crystal, space group, theory, result
Ba3SrTe4, Pm-3m, DFT (LDA), volume of the unit cell (8 atoms) 314.4 Å³
SrAl2HfO6, Imm2, SevenNet-0+D3(BJ) (machine-learned potential), unit cell volume 205.9 Å³; number of atoms in the cell 20; volume per atom 10.30 Å³
FeRhPd, P4/nmm, DFT-PBEsol, unit cell volume 79.44 Å³; number of atoms in the cell 6
Sc2Cu2In, P4/mbm, r²SCAN+rVV10, unit cell volume (10 atoms) 176.8 Å³; volume per atom 17.68 Å³
Mg2SO, Cmmm, DFT-PBEsol, unit cell volume (16 atoms) 277.4 Å³
NbRuRhCu, Pmmm, MACE-MPA-0 (machine-learned potential), cell volume 57.26 Å³; number of formula units Z 1; volume per atom 14.32 Å³
Mg7Si3O13, P-43n, r²SCAN+rVV10, volume of the unit cell 574.1 Å³; number of atoms in the cell 46
ThCoC, P42/mmc, DFT-r2SCAN, cell volume V (6 atoms) 99.60 Å³
Co2C, Pbcn, DFT (LDA), volume of the conventional unit cell (Z = 4) 103.0 Å³
antifluorite sodium selenide, -, DFT-PBE, unit-cell volume (12 atoms) 320.3 Å³
ZrNi2Si2, I4/mmm, TM, unit cell volume 134.1 Å³; number of formula units Z 2; volume per atom 13.41 Å³
scheelite strontium tungstate, -, DFT (LDA), unit cell volume (24 atoms) 330.4 Å³
BaSr3Ir2O8, Amm2, DFT-r2SCAN, unit-cell volume 401.5 Å³; number of atoms in the cell 28; volume per atom 14.34 Å³
Mg3Zn8In, P3m1, DFT-r2SCAN, volume of the conventional unit cell (Z = 1) 197.2 Å³; volume per atom 16.43 Å³
Ce5C2Br9, Pnma, r²SCAN+U, cell volume V (Z = 4) 1872 Å³
CoNiCu, I4mm, DFT-HSE06, unit cell volume (6 atoms) 69.64 Å³